With r²SCAN with HSE06 band edges, we obtain for H in an interstitial position (Hᵢ) in α-Ti₄Bi₂O₁₁ (at the chemical potential limit most favorable to the defect) a formation energy at the VBM for charge state +1 of -1.69 eV and a formation energy at the VBM for charge state -1 of 5.04 eV.
Calculations on a Hf-for-Sm substitution (Hf_{Sm}) in SmNa₃Br₆ in No. 148 (at the chemical potential limit most favorable to the defect) with r²SCAN+rVV10 with HSE06 band edges yield a formation energy at the VBM for charge state +1 of -3.17 eV, a formation energy at the VBM for charge state 0 of 0.73 eV and a formation energy at the VBM for charge state -1 of 6.02 eV.
Calculations on Mg on In's site in BiInTeS2 in P21/m (in the growth that favours it most) with r²SCAN+rVV10 with HSE06 band edges yield a formation energy at the VBM for charge state +1 of 1.08 eV, a formation energy at the VBM for charge state 0 of 1.20 eV and a formation energy at the VBM for charge state -1 of 1.43 eV.
With r²SCAN with HSE06 band edges, we obtain for a F-for-S substitution (F_{S}) in CuErS₂ in No. 62 (Wyckoff position 4c at (0.3, 0.25, 0.26), growth conditions giving the defect its lowest formation energy) a formation energy at the VBM for charge state +1 of 0.24 eV, a formation energy at the VBM for charge state 0 of 2.76 eV and a formation energy at the VBM for charge state -1 of 4.89 eV.
Calculations on a Br-for-Se substitution (Br_{Se}) in 2H-WSe₂ (at the chemical potential limit most favorable to the defect) with r²SCAN+rVV10 with HSE06 band edges yield a formation energy at the VBM for charge state +1 of 0.84 eV, a formation energy at the VBM for charge state 0 of 2.05 eV and a formation energy at the VBM for charge state -1 of 3.62 eV.
With r²SCAN with HSE06 band edges, we obtain for an Al-for-Zr substitution (Al_{Zr}) in Zr₂CaTeO₈ in No. 65 (at the chemical potential limit most favorable to the defect) a formation energy at the VBM for charge state +2 of 1.17 eV, a formation energy at the VBM for charge state +1 of 0.98 eV, a formation energy at the VBM for charge state 0 of 2.40 eV and a formation energy at the VBM for charge state -1 of 3.89 eV.
Calculations on a F-for-S substitution (F_{S}) in wurtzstannite CdCu₂GeS₄ (under growth conditions most conducive to the defect, on the 2a site at (0, 0.35, 0.9)) with r²SCAN with HSE06 band edges yield a formation energy at the VBM for charge state +1 of 0.38 eV and a formation energy at the VBM for charge state -1 of 2.51 eV.
With r²SCAN with HSE06 band edges, we obtain for Sm on Zn's site in ZnTa2O6 in P42/mnm (in the growth that favours it most) (remark: further charges may be stable) a formation energy at the VBM for charge state +1 of -1.59 eV.
Calculations on interstitial Hf (Hfᵢ) in HfBa₂O₄ in No. 139 (at the chemical potential limit most favorable to the defect) with r²SCAN with HSE06 band edges (remark: further charges may be stable) yield a formation energy at the VBM for charge state +4 of -8.65 eV and a formation energy at the VBM for charge state +1 of 3.92 eV.
With r²SCAN+rVV10 with HSE06 band edges, we obtain for a missing Se atom (V_{Se}) in wurtzite-stannite SnHgAg₂Se₄ (under growth conditions most conducive to the defect, on the 2a site at (0, 0.35, 0.85)) (remark: further charges may be stable) a formation energy at the VBM for charge state 0 of 1.24 eV.
Calculations on a Mg-for-Cu substitution (Mg_{Cu}) in CuAu-ordered AlCuS₂ (at the chemical potential limit most favorable to the defect) with r²SCAN with HSE06 band edges (remark: further charges may be stable) yield a formation energy at the VBM for charge state +1 of -0.46 eV and a formation energy at the VBM for charge state -1 of 4.86 eV.
With r²SCAN+rVV10 with HSE06 band edges, we obtain for F on O's site in C19H20O in Cmc21 (in equilibrium with the phases into which the crystal would decompose) a formation energy at the VBM for charge state +1 of 0.54 eV, a formation energy at the VBM for charge state 0 of 1.43 eV and a formation energy at the VBM for charge state -1 of 5.81 eV.
Calculations on interstitial Ag in AgZnPS4 in Pna21 (in the growth that favours it most) with r²SCAN with HSE06 band edges yield a formation energy at the VBM for charge state +1 of -0.66 eV, a formation energy at the VBM for charge state -1 of 4.86 eV, a formation energy at the VBM for charge state -2 of 8.29 eV and a formation energy at the VBM for charge state -3 of 11.48 eV.
With r²SCAN+rVV10 with HSE06 band edges, we obtain for a missing Se atom (V_{Se}) in ordered Sb₂Se₁.₅S₁.₅ in No. 11 (Wyckoff position 2e (0.82, 0.25, 0.71), at the chemical potential limit most favorable to the defect) (remark: further charges may be stable) a formation energy at the VBM for charge state +2 of -0.87 eV, a formation energy at the VBM for charge state +1 of 0.44 eV and a formation energy at the VBM for charge state 0 of 1.18 eV.
With r²SCAN+rVV10 with HSE06 band edges, we obtain for a vanadium-for-Sn substitution in ordered CdSnAs₀.₅P₁.₅ in No. 5 (at the chemical potential limit most favorable to the defect) a formation energy at the VBM for charge state +1 of 1.41 eV, a formation energy at the VBM for charge state 0 of 1.54 eV, a formation energy at the VBM for charge state -1 of 2.21 eV and a formation energy at the VBM for charge state -2 of 4.01 eV.